Computed values

r2SCAN+rVV10 gives amorphous Si55C45 at 2.680 g/cm³ (remark: a learned potential made the glass) a pressure of -9.0 GPa.